Calculated properties

Formula, Space group, Theory, Remark, Result
ZnAs2, Pna2_1, DFT (r2SCAN), -, cell volume V 279.8 Å³; number of atoms in the cell 12
HfPbO2S, P4/mmm, AM05, -, cell volume V (5 atoms) 85.32 Å³
MoZrCN, P3m1, PET-MAD-S 1.6 (machine-learned potential), -, cell volume V 44.22 Å³; number of atoms in the cell 4
ZnRb2GeTe4, I-42m, DFT (LDA), -, cell volume V (Z = 2) 505.1 Å³; volume per atom 31.57 Å³
Al6Pt3Nb2Ta, Cmmm, AM05, -, cell volume V (24 atoms) 367.4 Å³
FeMnAs2, C2/m, DFT (r2SCAN), -, cell volume V 128.4 Å³; number of atoms in the cell 8
BiI, Fm-3m, DFT (LDA), -, cell volume V (Z = 4) 283.1 Å³; volume per atom 35.39 Å³
Ga4N3P, P-6m2, rev-vdW-DF2, -, cell volume V (8 atoms) 142.4 Å³; volume per atom 17.80 Å³
In4LaBa3, P4/mmm, DFT-PBEsol, -, cell volume V (Z = 1) 277.2 Å³
CuIrTi2Zr2, P4/mmm, PET-MAD-S 1.6 (machine-learned potential), -, cell volume V 104.1 Å³; number of atoms in the cell 6
SiTe2, Ibam, MACE-MPA-0+D3(BJ) (machine-learned potential), doubtful: it relaxed to a cell whose proportions differ from the given one's by over 8%, cell volume V (12 atoms) 374.8 Å³
FeCoNi6, P4/mmm, DFT (r2SCAN), -, cell volume V (Z = 1) 86.05 Å³
LaAs, F-43m, DFT-PBEsol, -, cell volume V 303.6 Å³; number of atoms in the cell 8
Al2AsBi, I-42d, DFT (r2SCAN), -, cell volume V 433.7 Å³; number of formula units Z 4; volume per atom 27.11 Å³
GeFe2O4, Fd-3m, PET-OMat-S (machine-learned potential), -, cell volume V 619.1 Å³; number of formula units Z 8
Be4CdS3Se2, R3m, DFT (r2SCAN), -, cell volume V (hexagonal axes) 526.6 Å³; number of atoms in the cell 30